Ni3In2S2 in R-3m was studied in r²SCAN with the coupling to phonons, where its Sommerfeld coefficient γ (r2SCAN, SOC-corrected where applicable) equals 8.16 mJ/(mol K²).